Formula, Symmetry, Method, Result
Ag4CuIn3, P2/m, PBEsol, volume of the unit cell 145.2 Å³; number of atoms in the cell 8
PtNb₄, "Fmmm, orthorhombic", r2SCAN, volume of the unit cell 347.7 Å³; number of atoms in the cell 20
ordered Mg₀.₅Zn₀.₅O, "P4/mmm, tetragonal", r2SCAN, volume of the unit cell 38.20 Å³; number of atoms in the cell 4
hawleyite (cadmium monosulfide), -, r2SCAN, volume of the unit cell (Z = 4) 203.6 Å³
NpOs2Si2, I4/mmm, PET-OMat-S (machine-learned potential), volume of the unit cell 168.3 Å³; number of formula units Z 2
IrSbSe, "Pmn2₁, orthorhombic", r²SCAN+rVV10, volume of the unit cell 124.2 Å³; number of atoms in the cell 6; volume per atom 20.70 Å³
PbZr3O2, C2/m, r²SCAN+rVV10, volume of the unit cell (24 atoms) 423.4 Å³
AlTaO₄ (aluminum orthotantalate), "I4̄m2, tetragonal", r2SCAN, volume of the unit cell (12 atoms) 137.2 Å³; volume per atom 11.43 Å³
TiPdCl₆, "Fdd2, orthorhombic", r2SCAN, volume of the unit cell 1772 Å³; number of formula units Z 8
chalcopyrite SnCdSb₂, -, r2SCAN, volume of the unit cell (16 atoms) 559.6 Å³
NbTl₂RbSe₄, "I4̄2m, tetragonal", r2SCAN, volume of the unit cell 527.4 Å³; number of atoms in the cell 16
Re₂CaBa₃O₉, "P3̄m1, trigonal", r2SCAN, volume of the unit cell (Z = 1) 211.5 Å³